DFT results

Crystal, Symmetry, Case, Method, Remark, Result
2H β-GaSe, -, conduction-band electrons, r2SCAN + spin-orbit coupling, -, highest power factor over relaxation time (300 K) 22 ×10¹⁰ W/(m K² s); highest power factor over relaxation time (600 K) 61 ×10¹⁰ W/(m K² s); highest power factor over relaxation time (900 K) 100 ×10¹⁰ W/(m K² s)
tetragonal La2HfN2S2, "I4/mmm, tetragonal", holes in the valence band, HSE06 + spin-orbit coupling, -, "highest power factor over relaxation time (with a coefficient of at least 100 microvolt per K, 900 K) 22 ×10¹⁰ W/(m K² s)"
monoclinic Zr3Ni2Pd2Sb4, "Pm, monoclinic", conduction-band electrons, HSE06 + spin-orbit coupling, -, highest power factor over relaxation time (300 K) 2.0 ×10¹⁰ W/(m K² s); highest power factor over relaxation time (600 K) 4.8 ×10¹⁰ W/(m K² s); highest power factor over relaxation time (900 K) 5.6 ×10¹⁰ W/(m K² s)
monoclinic HfTiS4, "P2/m, monoclinic", holes in the valence band, HSE06 + spin-orbit coupling, -, highest power factor over relaxation time (300 K) 15 ×10¹⁰ W/(m K² s); highest power factor over relaxation time (600 K) 38 ×10¹⁰ W/(m K² s); highest power factor over relaxation time (900 K) 67 ×10¹⁰ W/(m K² s)
orthorhombic BaY2O4, "Cmcm, orthorhombic", holes in the valence band, HSE06 + spin-orbit coupling, -, highest power factor over relaxation time (300 K) 21 ×10¹⁰ W/(m K² s); highest power factor over relaxation time (600 K) 31 ×10¹⁰ W/(m K² s); highest power factor over relaxation time (900 K) 32 ×10¹⁰ W/(m K² s)
monoclinic La2ScInO6, "P2_1/c, monoclinic", conduction-band electrons, HSE06 + spin-orbit coupling, -, "highest power factor over relaxation time (with a coefficient of at least 100 microvolt per K, 300 K) 6.5 ×10¹⁰ W/(m K² s)"
tetragonal BaLa2PdO5, "P4/mbm, tetragonal", conduction-band electrons, HSE06 + spin-orbit coupling, -, highest power factor over relaxation time (300 K) 23 ×10¹⁰ W/(m K² s); highest power factor over relaxation time (600 K) 22 ×10¹⁰ W/(m K² s); highest power factor over relaxation time (900 K) 19 ×10¹⁰ W/(m K² s)
Ba2YInS5, Cmc21, holes, HSE06 + spin-orbit coupling, -, highest power factor over relaxation time (300 K) 5.4 ×10¹⁰ W/(m K² s); highest power factor over relaxation time (600 K) 15 ×10¹⁰ W/(m K² s); highest power factor over relaxation time (900 K) 22 ×10¹⁰ W/(m K² s)
tetragonal AgCu2TaS4, "P-42m, tetragonal", holes in the valence band, r2SCAN + spin-orbit coupling, -, "highest power factor over relaxation time (with a coefficient of at least 100 microvolt per K, 300 K) 10 ×10¹⁰ W/(m K² s)"
orthorhombic LiMo2O5(AsO4), "Pmmn, orthorhombic", conduction-band electrons, HSE06 + spin-orbit coupling, -, highest power factor over relaxation time (300 K) 13 ×10¹⁰ W/(m K² s); highest power factor over relaxation time (600 K) 24 ×10¹⁰ W/(m K² s); highest power factor over relaxation time (900 K) 32 ×10¹⁰ W/(m K² s)
γ-Ge3N4, Fd-3m, holes, r2SCAN + spin-orbit coupling, -, highest power factor over relaxation time (300 K) 77 ×10¹⁰ W/(m K² s); highest power factor over relaxation time (600 K) 100 ×10¹⁰ W/(m K² s); highest power factor over relaxation time (900 K) 110 ×10¹⁰ W/(m K² s)
CaGe(BO3)2, R-3, electrons, HSE06 + spin-orbit coupling, -, highest power factor over relaxation time (300 K) 8.0 ×10¹⁰ W/(m K² s); highest power factor over relaxation time (600 K) 20 ×10¹⁰ W/(m K² s); highest power factor over relaxation time (900 K) 30 ×10¹⁰ W/(m K² s)
orthorhombic Ge2SeS, "Pmc2_1, orthorhombic", holes in the valence band, r2SCAN + spin-orbit coupling, "The undoped crystal's own electrons and holes change the coefficient by 10 μV/K or more up to 10¹⁸ per cm³ at 900 K, and the second set's often at heavier doping and lower temperature too. Those values hang on the gap, and on giving electrons and holes the same relaxation time. r2SCAN usually makes a gap too narrow. HSE06 gives these bands a gap of 1.51 eV", highest power factor over relaxation time (300 K) 13 ×10¹⁰ W/(m K² s); highest power factor over relaxation time (600 K) 35 ×10¹⁰ W/(m K² s); highest power factor over relaxation time (900 K) 57 ×10¹⁰ W/(m K² s)
tetragonal ThOS, "P4/nmm, tetragonal", holes in the valence band, r2SCAN + spin-orbit coupling, -, highest power factor over relaxation time (300 K) 6.3 ×10¹⁰ W/(m K² s); highest power factor over relaxation time (600 K) 17 ×10¹⁰ W/(m K² s); highest power factor over relaxation time (900 K) 31 ×10¹⁰ W/(m K² s)
rhombohedral BiSbTe2S, "R3m, rhombohedral", conduction-band electrons, HSE06 + spin-orbit coupling, -, highest power factor over relaxation time (600 K) 6.7 ×10¹⁰ W/(m K² s); highest power factor over relaxation time (900 K) 15 ×10¹⁰ W/(m K² s)
rhombohedral SiP2Se6, "R3, rhombohedral", holes in the valence band, r2SCAN + spin-orbit coupling, "The undoped crystal's own electrons and holes change the coefficient by 10 μV/K or more up to 10¹⁸ per cm³ at 900 K, and the second set's often at heavier doping and lower temperature too. Those values hang on the gap, and on giving electrons and holes the same relaxation time. r2SCAN usually makes a gap too narrow. HSE06 gives these bands a gap of 1.72 eV", highest power factor over relaxation time (300 K) 25 ×10¹⁰ W/(m K² s); highest power factor over relaxation time (600 K) 35 ×10¹⁰ W/(m K² s); highest power factor over relaxation time (900 K) 42 ×10¹⁰ W/(m K² s)
cubic ZnIn2S4, -, conduction-band electrons, r2SCAN + spin-orbit coupling, -, highest power factor over relaxation time (300 K) 7.8 ×10¹⁰ W/(m K² s); highest power factor over relaxation time (600 K) 25 ×10¹⁰ W/(m K² s); highest power factor over relaxation time (900 K) 47 ×10¹⁰ W/(m K² s)
Ag2MgGaF7 weberite, -, holes in the valence band, HSE06 + spin-orbit coupling, "The holes are so heavy that they may hop rather than move in bands, which the calculation assumes", highest power factor over relaxation time (300 K) 3.3 ×10¹⁰ W/(m K² s); highest power factor over relaxation time (600 K) 3.1 ×10¹⁰ W/(m K² s); highest power factor over relaxation time (900 K) 3.0 ×10¹⁰ W/(m K² s)
orthorhombic BrCl, "Cmcm, orthorhombic", holes in the valence band, r2SCAN + spin-orbit coupling, -, highest power factor over relaxation time (300 K) 12 ×10¹⁰ W/(m K² s); highest power factor over relaxation time (600 K) 34 ×10¹⁰ W/(m K² s); highest power factor over relaxation time (900 K) 49 ×10¹⁰ W/(m K² s)
orthorhombic Cs2Te5, "Cmcm, orthorhombic", holes in the valence band, r2SCAN + spin-orbit coupling, "The undoped crystal's own electrons and holes change the coefficient by 10 μV/K or more up to 10¹⁸ per cm³ at 600 K and up to 10¹⁹ at 900 K, and the second set's often at heavier doping and lower temperature too. Those values, of which some even have their sign reversed, hang on the gap, and on giving electrons and holes the same relaxation time. r2SCAN usually makes a gap too narrow. HSE06 gives these bands a gap of 0.83 eV", highest power factor over relaxation time (300 K) 8.2 ×10¹⁰ W/(m K² s); highest power factor over relaxation time (600 K) 16 ×10¹⁰ W/(m K² s); highest power factor over relaxation time (900 K) 23 ×10¹⁰ W/(m K² s)
triclinic Bi2O2(SO3), "P1, triclinic", holes in the valence band, r2SCAN + spin-orbit coupling, -, highest power factor over relaxation time (300 K) 5.5 ×10¹⁰ W/(m K² s); highest power factor over relaxation time (600 K) 16 ×10¹⁰ W/(m K² s); highest power factor over relaxation time (900 K) 27 ×10¹⁰ W/(m K² s)
In2Ti2O7, C2/m, holes, HSE06 + spin-orbit coupling, -, highest power factor over relaxation time (300 K) 36 ×10¹⁰ W/(m K² s); highest power factor over relaxation time (600 K) 47 ×10¹⁰ W/(m K² s); highest power factor over relaxation time (900 K) 50 ×10¹⁰ W/(m K² s)
tetragonal RuBi4I2, "I4/m, tetragonal", conduction-band electrons, HSE06 + spin-orbit coupling, -, highest power factor over relaxation time (300 K) 9.2 ×10¹⁰ W/(m K² s); highest power factor over relaxation time (600 K) 21 ×10¹⁰ W/(m K² s); highest power factor over relaxation time (900 K) 30 ×10¹⁰ W/(m K² s)
monoclinic LiAgV2O4F4, "P2/c, monoclinic", conduction-band electrons, HSE06 + spin-orbit coupling, "The electrons are so heavy that they may hop rather than move in bands, which the calculation assumes", highest power factor over relaxation time (300 K) 9.4 ×10¹⁰ W/(m K² s); highest power factor over relaxation time (600 K) 8.9 ×10¹⁰ W/(m K² s); highest power factor over relaxation time (900 K) 7.7 ×10¹⁰ W/(m K² s)